Calculated properties

According to r2SCAN, Al1 Co2 Ir2 Mg1 Ti2 (space group P-4m2) has an energy above the hull (EAH) of 17 meV/atom, an E_coh of 5.51 eV per atom, a DOS at E_F of 0.28 per eV per atom, an unrenormalized Sommerfeld coefficient γ_0 of 5.36 mJ/(mol K²), a calculated density of 9.84 g/cc and a SOC-corrected formation energy of -0.708 eV per atom.

At the r²SCAN+rVV10 level, Tm4PbPo4 (space group C2/m) (remark: 4f levels left out) shows an energy above the hull (EAH) of 0.0 meV/atom, a DOS at E_F of 0.06 per eV per atom, an unrenormalized Sommerfeld coefficient γ_0 of 1.17 mJ/(mol K²), a calculated density of 9.70 g/cc and a SOC-corrected formation energy of -1.067 eV per atom.

According to r2SCAN, Cu1 Mg1 Pd1 Sc1 (space group F-43m) has an energy above the hull (EAH) of 26 meV/atom, an E_coh of 3.94 eV per atom, a DOS at E_F of 0.60 per eV per atom, an unrenormalized Sommerfeld coefficient γ_0 of 5.68 mJ/(mol K²) and a calculated density of 6.02 g/cc.

At the r2SCAN level, As1 Au3 Ca2 (space group Fmmm) shows an energy above the hull (EAH) of 36 meV/atom, an E_coh of 3.73 eV per atom, a DOS at E_F of 0.33 per eV per atom, an unrenormalized Sommerfeld coefficient γ_0 of 4.68 mJ/(mol K²), a calculated density of 9.15 g/cc and a SOC-corrected formation energy of -0.846 eV per atom.

According to r2SCAN, Ir6 Mn1 W5 (space group Immm) has an energy above the hull (EAH) of 49 meV/atom, an E_coh of 7.43 eV per atom, a DOS at E_F of 0.42 per eV per atom, an unrenormalized Sommerfeld coefficient γ_0 of 11.9 mJ/(mol K²), a calculated density of 19.98 g/cc and a SOC-corrected formation energy of -0.272 eV per atom.

At the r2SCAN level, Ir5 Ru1 Zr6 (space group P2/m) shows an energy above the hull (EAH) of 79 meV/atom, an E_coh of 7.19 eV per atom, a DOS at E_F of 0.63 per eV per atom, an unrenormalized Sommerfeld coefficient γ_0 of 17.9 mJ/(mol K²), a calculated density of 12.57 g/cc and a SOC-corrected formation energy of -0.843 eV per atom.

At the r2SCAN level, Cu6 Mo1 Se8 Ti1 (space group P-42m) shows an energy above the hull (EAH) of 0.0 meV/atom, an E_coh of 3.91 eV per atom, a DOS at E_F of 0.12 per eV per atom, an unrenormalized Sommerfeld coefficient γ_0 of 4.6 mJ/(mol K²) and a calculated density of 5.48 g/cc.

According to r2SCAN, Ag3 Bi1 Ca4 (space group R-3m) has an energy above the hull (EAH) of 65 meV/atom, an E_coh of 2.88 eV per atom, a DOS at E_F of 0.39 per eV per atom, an unrenormalized Sommerfeld coefficient γ_0 of 7.44 mJ/(mol K²), a calculated density of 5.38 g/cc and a SOC-corrected formation energy of -0.473 eV per atom.